The 193Ir Mössbauer spectrum of ZnIr3B2 (space group Pmma) was studied in r²SCAN, where its average isomer shift relative to Ir metal equals -0.68 mm/s. The 193Ir Mössbauer effect in orthorhombic CoIr<sub>5</sub> (space group Amm2, #38) was studied in r²SCAN, where its average isomer shift relative to Ir metal equals 0.16 mm/s. Within r²SCAN, the 193Ir Mössbauer effect in tetragonal Y<sub>2</sub>NiIr<sub>3</sub>Si<sub>4</sub> (space group P-4m2, #115) is found to have an average isomer shift relative to Ir metal of 1.15 mm/s. The 193Ir Mössbauer effect in tetragonal CaIr<sub>2</sub>As<sub>2</sub> (space group P4/nmm, #129) was studied in r²SCAN, where its average isomer shift relative to Ir metal equals -0.43 mm/s. Within r²SCAN, the 193Ir Mössbauer spectrum of Ti4CrIr3 (space group P4/mmm) is found to have an average isomer shift relative to Ir metal of 1.36 mm/s. Within r²SCAN, the 193Ir Mössbauer spectrum of NiIr3 (space group R-3m) is found to have an average isomer shift relative to Ir metal of 0.28 mm/s. Within r²SCAN, the 193Ir Mössbauer effect in tetragonal YIr<sub>2</sub>Ge<sub>2</sub> (space group P4/nmm, #129) is found to have an average isomer shift relative to Ir metal of 0.16 mm/s. Within r²SCAN, the 193Ir Mössbauer effect in monoclinic Ir<sub>3</sub>Te<sub>4</sub>Se<sub>2</sub> (space group C2/m, #12) is found to have an average isomer shift relative to Ir metal of -0.66 mm/s.